Formula	Space group	Theory	Magnetic moment [μB per formula unit]
orthorhombic CsO<sub>2</sub>RbZn	Ima2	r²SCAN	0.00
trigonal AlH<sub>6</sub>MgNa	P321	r²SCAN	0.00